Computed values

* La2Pt6Ge [C2/m]: DFT-r2SCAN elastic modulus c11 239 GPa, elastic modulus c12 120 GPa, elastic modulus c13 119 GPa, elastic modulus c22 254 GPa, elastic modulus c23 116 GPa, elastic modulus c33 223 GPa
* Li2PdF4 [P21/c]: DFT-r2SCAN valence-band separation E_v1 − E_v2 0.00 eV
* AgOs2F12 [P-1]: r2SCAN+rVV10 resistivity–mean free path product along the worst axis 402 ×10⁻¹⁶ Ω m², current spin polarization 100 %
* Sc4PtNi2Ga [R-3m]: r2SCAN+rVV10 density of states within about 0.2 eV of the Fermi energy 0.594 states/eV per atom
* YRh3As [I4mm]: DFT-r2SCAN spectral reflectance R(λ) at 450 nm 53 %, spectral reflectance R(λ) at 550 nm 57 %, spectral reflectance R(λ) at 633 nm 56 %, spectral reflectance R(λ) at 650 nm 57 %
* Sr2Cr3As2O2 [I-4m2], -2% equibiaxial strain in (001): DFT (LDA) net spin moment 0.38 μB per atom
* Y2O2Te [I4/mmm], O on Te's site, in the growth that favours it most: r2SCAN with HSE06 band edges defect formation energy of the +2 charge state for E_F at the valence band edge 1.25 eV, defect formation energy of the +1 charge state for E_F at the valence band edge 2.02 eV, defect formation energy of the 0 charge state for E_F at the valence band edge 1.77 eV
* beta-Ge3N4 [P63/m], (11-20) surface, ending in half a plane of N over Ge, from the bulk band edges: DFT-HSE06 valence band maximum below the vacuum level 7.01 eV